Computed values

Q: What does DFT (r2SCAN) give for ZnHf4P (I422, no. 97)?
A: The Vzz(Hf) is -14.8 ×10²¹ V/m², the asymmetry parameter of the electric field gradient at Hf is 0.20, the magnitude of CQ(Hf) is 1203 MHz, the Hf NQR frequency ν_NQR (highest line) is 257 MHz, the Vzz(Zn) is 8.04 ×10²¹ V/m² and the asymmetry parameter of the electric field gradient at Zn is 0.00.

Task: estimate the DFT (r2SCAN) result for BiP5 (P21/m, no. 11).
Answer: Vzz(Bi) -9.83 ×10²¹ V/m², asymmetry parameter of the electric field gradient at Bi 0.07, magnitude of CQ(Bi) 100 MHz and Bi NQR frequency ν_NQR (highest line) 16.7 MHz

Q: What does DFT (r2SCAN) give for W2V11 (R-3m, no. 166)?
A: The Vzz(W) is -4.01 ×10²¹ V/m² and the asymmetry parameter of the electric field gradient at W is 0.01.

Q: What does DFT (r2SCAN) give for Al3Ga3La2 (P-6m2, no. 187)?
A: The Vzz(Ga) is -1.24 ×10²¹ V/m², the asymmetry parameter of the electric field gradient at Ga is 0.67, the magnitude of CQ(Ga) is 5.12 MHz, the Ga NQR frequency ν_NQR (highest line) is 2.74 MHz, the Vzz(Al) is -0.91 ×10²¹ V/m² and the asymmetry parameter of the electric field gradient at Al is 0.49.